First-principles data

With a learned potential, we obtain for amorphous Ge23Te77 a density (d) of 5.360 g cm⁻³, an atomic number density of 28.078 atoms/nm³ and an average coordination number of 2.638.
Calculations on Ru4FeV3 in No. 166 with DFT-r2SCAN yield a ratio of absorption cross-section to particle volume for a small sphere suspended in water at wavelengths of 400 to 700 nm of 6.7 μm²/μm³ and a ratio of absorption cross-section to particle volume for a small sphere suspended in water at wavelengths of 700 to 1350 nm of 2.7 μm²/μm³.